r2SCAN+rVV10 run on amorphous Ta2O5-Nb2O5-ZrO2-La2O3 (molar ratio 59.5:16.2:19.8:4.5) (remark: a learned potential made the glass) finished: material density = 6.80 g/cm³
r²SCAN run on Pt4MoTi5 (P4/mmm, #123) finished: D_calc = 11.8 g/cm³